DFT results

CaFe2O4-type strontium yttrate, neutral vacant oxygen site, Wyckoff 4c, x = 0.37, y = 0.25, z = 0.52, oxygen-rich; r2SCAN meta-GGA; unrelaxed formation energy 7.17 eV; change of net moment 0.0 μB
B6Ho2Ru (No. 55), neutral vacant holmium site, Wyckoff site 4g, x = 0.06, y = 0.13, z = 0, holmium-rich environment; r2SCAN meta-GGA; unrelaxed formation energy 4.89 eV; change of net moment without 4f moments 0.0 μB
Cu2O5Y2 (No. 62), neutral vacant copper site, Wyckoff 4c, x = 0.41, y = 0.25, z = 0.88, copper-rich; r2SCAN meta-GGA; unrelaxed formation energy 3.81 eV
LaRu2Al2B (P4/mmm), neutral La vacancy, La-rich; r2SCAN meta-GGA; unrelaxed formation energy 4.59 eV; change of net moment 0.0 μB
GeAs4Te7 (P-3m1), neutral As vacancy, site 2d at 1/3 2/3 0.16, As-rich; r2SCAN+rVV10; unrelaxed formation energy 0.91 eV
LaPdSb2 (No. 129), neutral vacant antimony site, 2b position, fractional coordinates (0.75, 0.25, 0.5), antimony-rich conditions; r2SCAN+rVV10; unrelaxed formation energy 1.52 eV; change of net moment 0.0 μB
B1 lanthanum monoselenide, neutral vacant selenium site, Se-rich conditions; r2SCAN+rVV10; unrelaxed formation energy 5.18 eV
ζ-Fe2N-type tungsten hemicarbide, neutral vacant carbon site, C-rich conditions; r2SCAN meta-GGA; unrelaxed formation energy 0.58 eV; change of net moment 0.0 μB
wurtzite indium monoarsenide (No. 186), neutral vacant indium site, In-rich conditions; r2SCAN+rVV10 (remark: ends as As on In's site beside a vacancy of As); unrelaxed formation energy 4.16 eV
Ag2S3Si (No. 14), neutral vacant silver site, 4e (0.01, 0.11, 0.39), Ag-rich environment; r2SCAN meta-GGA; unrelaxed formation energy 1.06 eV; change of net moment 1 μB
BaIr2In9 (P6/mmm), neutral Ba vacancy, Ba-rich; r2SCAN meta-GGA; unrelaxed formation energy 2.40 eV; change of net moment 0.0 μB
Al2SbAs (I-42d), neutral As vacancy, As-rich; r2SCAN+rVV10; unrelaxed formation energy 4.81 eV; change of net moment 1 μB
molybdenum(III) sulfide (No. 11), neutral vacant molybdenum site, 2e (0.31, 0.25, 0.51), Mo-rich environment; r2SCAN meta-GGA; unrelaxed formation energy 1.89 eV
GdRe4Si2 (No. 58), neutral vacant gadolinium site, Gd-rich conditions; r2SCAN meta-GGA; unrelaxed formation energy 5.03 eV; change of net moment 7.1 μB
GeSi3Ti2 (No. 20), neutral vacant germanium site, Ge-rich conditions; r2SCAN meta-GGA (remark: ends as Si on Ge's site beside a vacancy of Si); unrelaxed formation energy 2.29 eV; change of net moment 0.0 μB
orthorhombic perovskite NaO3Os, neutral vacant osmium site, Os-rich conditions; r2SCAN meta-GGA; unrelaxed formation energy 6.92 eV; change of net moment 2 μB
h-Al2Ti, neutral vacant titanium site, Ti-rich conditions; r2SCAN meta-GGA; unrelaxed formation energy 2.42 eV; change of net moment 0.0 μB
Ba2Bi2O5 (No. 14), neutral vacant oxygen site, 4e (0.31, 0.73, 0.96), O-rich environment; r2SCAN meta-GGA; unrelaxed formation energy 3.80 eV; change of net moment 0.0 μB
Rb2BaCr2O8 (R-3m), neutral Cr vacancy, Cr-rich; r2SCAN meta-GGA; unrelaxed formation energy 16.65 eV
B31 nickel monosilicide, neutral vacant silicon site, Si-rich conditions; r2SCAN meta-GGA; unrelaxed formation energy 1.98 eV; change of net moment 0.0 μB
alpha-phosphorus(V) nitride (No. 15), neutral vacant nitrogen site, 4a site (0, 0, 0), N-rich conditions; r2SCAN meta-GGA; unrelaxed formation energy 2.67 eV; change of net moment 1 μB
Bi2O6Ru (No. 12), neutral vacant bismuth site, 4i, frac. coords. 0.18 0 0.61, μ_Bi at the Bi-rich limit; r2SCAN meta-GGA; unrelaxed formation energy 7.23 eV
LaRh2Si2 (No. 139), neutral vacant silicon site, Si-rich conditions; r2SCAN meta-GGA; unrelaxed formation energy 3.20 eV; change of net moment 0.0 μB
shandite-type In2Ni3Se2, neutral vacant nickel site, Ni-rich conditions; r2SCAN meta-GGA; unrelaxed formation energy 0.74 eV; change of net moment 0.0 μB
In4Pd2Y5 (No. 55), neutral vacant yttrium site, 2a site (0, 0, 0), Y-rich conditions; r2SCAN meta-GGA; unrelaxed formation energy 2.06 eV; change of net moment 0.0 μB